{"formula": "Ca1 O4 W1", "sg": "I41/amd", "xc": "r²SCAN+rVV10", "formation enthalpy [eV per atom]": -2.84, "lab value": "Ca1 O4 W1 (scheelite, I41/a): formation enthalpy -2.8418 eV/atom (298 K)"}
{"formula": "As2 Hf6 Si1", "sg": "P-6", "xc": "r2SCAN", "formation enthalpy [eV per atom]": -0.80}
{"formula": "cubic BaSnO3", "sg": "Pm-3m", "xc": "HSEsol", "formation enthalpy [eV per atom]": -2.37}
{"formula": "Cs2 I6 Pt1", "sg": "I4/mmm", "xc": "r²SCAN+rVV10", "formation enthalpy [eV per atom]": -0.92}
{"formula": "B1 Be2 Co2 Ni1", "sg": "P-3m1", "xc": "r2SCAN", "formation enthalpy [eV per atom]": -0.29}
{"formula": "H3 Tc4", "sg": "Fd-3m", "xc": "r2SCAN", "formation enthalpy [eV per atom]": 0.07}
{"formula": "Lu1 N1 S1 Zr1", "sg": "R3m", "xc": "PBE", "formation enthalpy [eV per atom]": -1.75}
{"formula": "Cs2 Eu1 F6 Na1", "sg": "Fm-3m", "xc": "r2SCAN", "formation enthalpy [eV per atom]": -3.39}
{"formula": "ordered Sn0.25Si0.75", "sg": "Pmn21", "xc": "PBEsol", "formation enthalpy [eV per atom]": 0.10}
{"formula": "C1 O4 Th3", "sg": "R-3m", "xc": "r2SCAN", "formation enthalpy [eV per atom]": -3.22}
{"formula": "Cu2 Sc1 Si2", "sg": "I4/mmm", "xc": "r²SCAN+rVV10", "formation enthalpy [eV per atom]": -0.54}
{"formula": "Be2 Dy1 Si2", "sg": "I4/mmm", "xc": "r2SCAN", "formation enthalpy [eV per atom]": -0.34}